[GGA-PBEsol] AgAlO2 [I-42d], (110) surface, 8.7 Å film: surface electron affinity χ = 5.00 eV